| compound | space group | functional | result |
|---|---|---|---|
| RhIr<sub>3</sub>O<sub>8</sub> (rhodium iridium oxide) | P2/m, no. 10 | MACE-MPA-0 (machine-learned potential) | cell volume V (Z = 1) 132.8 Å³ |
| CsZr<sub>4</sub>N<sub>5</sub> (cesium zirconium nitride) | P6<sub>3</sub>/mmc, no. 194 | r²SCAN+rVV10 | cell volume V 280.8 Å³; number of formula units Z 2; volume per atom 14.04 Å³ |
| Si<sub>2</sub>GeC | Cm, no. 8 | PBE+D3 | cell volume V 243.7 Å³; number of atoms in the cell 16 |
| Zn-kapellasite (Cu<sub>3</sub>Zn(OH)<sub>6</sub>Cl<sub>2</sub>) | - | r²SCAN+rVV10 | cell volume V (Z = 1) 191.7 Å³ |